Calculated properties

We ran r2SCAN meta-GGA on AuCu3-type YIn₃ (space group Pm3̄m) and found that its unit-cell volume is 98.41 Å³, its number of atoms in the cell is 4 and its volume per atom is 24.60 Å³. When α-quartz SiO₂ is calculated with DFT (PBE), the unit cell volume is 120.9 Å³, the number of atoms in the cell is 9 and the volume per atom is 13.43 Å³. We ran SevenNet-0 (machine-learned potential) on Cu2 Ge1 Hg1 Te4 (space group Fmm2) and found that its volume of the conventional unit cell is 945.6 Å³ and its number of formula units Z is 4. We ran HSE06 hybrid DFT on SrNb2O6 (space group P-31m) and found that its volume of the unit cell is 129.4 Å³ and its number of atoms in the cell is 9. When Al1 In1 N2 (space group P3m1) is calculated with DFT (PBE), the unit cell volume is 53.01 Å³ and the number of formula units Z is 1. When Al7 Ca2 (space group R3̄m) is calculated with DFT-LDA, the cell volume V (hexagonal axes, 54 atoms) is 1045 Å³. We ran r2SCAN meta-GGA on Sr4Mn2Ga2O11 (space group Cmmm) and found that its cell volume is 453.0 Å³, its number of atoms in the cell is 38 and its volume per atom is 11.92 Å³. When In1 Sb1 Te1 Zn1 (space group Pmn2₁) is calculated with r2SCAN meta-GGA, the unit cell volume is 255.1 Å³, the number of formula units Z is 2 and the volume per atom is 31.89 Å³. When KTaN2 (space group I-42d) is calculated with r2SCAN meta-GGA, the conventional cell volume (Z = 4) is 294.8 Å³. When Mo1 N1 W1 (space group P2/m) is calculated with MACE-MPA-0 (machine-learned potential), the unit cell volume (6 atoms) is 71.62 Å³ and the volume per atom is 11.94 Å³. We ran r2SCAN meta-GGA on Cu1 La2 Pd6 (space group C2/m) and found that its volume of the conventional unit cell (18 atoms) is 337.3 Å³. When I2 Se1 Te1 V2 (space group Imm2) is calculated with r2SCAN+rVV10, the unit cell volume (24 atoms) is 653.5 Å³.